Calculations on LaCrN2 in P4/mmm, tetragonal with PBE yield a magnetic moment per formula unit of 0.00 μB. Calculations on Li6AlSn in P4/mmm with r²SCAN yield a magnetic moment of 0.00 μB per formula unit. With r²SCAN, we obtain for Nb4B in Pmc21, orthorhombic a net magnetic moment of 0.00 μB/formula unit. With r²SCAN, we obtain for Sr2FeO2(BO3) in Pnma, orthorhombic a magnetic moment per formula unit of 0.00 μB. Calculations on KSbP2Se6 in P21, monoclinic with r2SCAN+rVV10 yield a total spin moment per formula unit of 0.00 μB. With r²SCAN, we obtain for Cs3OCl in P63/mmc a magnetic moment of 0.00 μB/formula unit. With PBE+U, we obtain for Mn3Cr4O6F6 in I-43m, cubic (remark: another spin order may be lower) a magnetic moment of 27.00 μB per formula unit. With BEEF-vdW, we obtain for SrN2 in I4/mmm a magnetic moment of 0.00 μB/formula unit. Calculations on AgNi2O4 in P2/m, monoclinic with r²SCAN (remark: the magnetic order is undecided) yield a magnetic moment of 0.99 μB/formula unit. Calculations on Cs10Cu9Cl20 in P-1, triclinic with r²SCAN (remark: the magnetic order is undecided) yield a magnetic moment of 1.00 μB per formula unit. Calculations on IrTeBr in P3m1 with r²SCAN yield a magnetic moment of 0.00 μB/formula unit. With r²SCAN, we obtain for EuZnF4 in I41/a, tetragonal (remark: the magnetic order is undecided) a total magnetic moment of 7.0 μB/formula unit. With PBEsol+SOC, we obtain for L10 NiFe a magnetic moment of 3.15 μB/formula unit. With rev-vdW-DF2, we obtain for Hg3AsSe4Cl in P63mc a total magnetic moment per formula unit of 0.00 μB. With HSE06, we obtain for Cs4CdIn2Si20 in P42/mmc, tetragonal a net magnetic moment of 0.00 μB/formula unit. Calculations on Lu2SI2 in R-3m, rhombohedral with r2SCAN+rVV10 yield a magnetic moment of 0.00 μB per formula unit. With r²SCAN, we obtain for Ti7N8 in P-43m a net magnetic moment per f.u. of 0.00 μ_B. With r2SCAN+rVV10, we obtain for Zr2CoNi3Si4 in C222, orthorhombic (remark: another spin order may be lower) a total spin moment of 1.43 μB/formula unit. Calculations on Rb3PdBr6 in P21/c, monoclinic with r2SCAN+rVV10 yield a magnetic moment of 0.00 μB per formula unit. With PBEsol, we obtain for MnCrB7C in Pm, monoclinic a total spin moment of 0.47 μB per formula unit. With BEEF-vdW, we obtain for CuAl2-type Zr2Ni a total magnetic moment of 0.00 μB/formula unit. Calculations on FeNi24Ga4Si3 in Pm-3m with r²SCAN yield a net magnetic moment of 10.92 μB/formula unit. Calculations on Ba2InO3I in P4/nmm, tetragonal with r²SCAN yield a net magnetic moment per f.u. of 0.00 μ_B. Calculations on Sc2NiSi in P21/m with r²SCAN yield a magnetic moment per formula unit of 0.00 μB.